DFT results

monoclinic Ca$_6$Ga$_2$O (calcium gallium oxide) in P2$_1$/c, (001) surface plane, top layer half a plane of O, then 2 Ca by r²SCAN -> specific surface energy 0.75 J/m^2
hexagonal CuBe$_4$AlO$_6$ (copper beryllium aluminum oxide) in P6$_3$/mmc, (11$\bar{2}$3) surface plane by PBEsol (remark: may be polar) -> specific surface energy 1.92 J/m^2
(0001)-oriented D019 Ni$_3$Sn surface, top layer Ni$_3$Sn, then Ni$_3$Sn by r²SCAN -> specific surface energy 1.56 J/m^2
(110)-oriented cubic CuAt surface in F$\bar{4}$3m by r²SCAN+rVV10 -> specific surface energy 0.17 J/m^2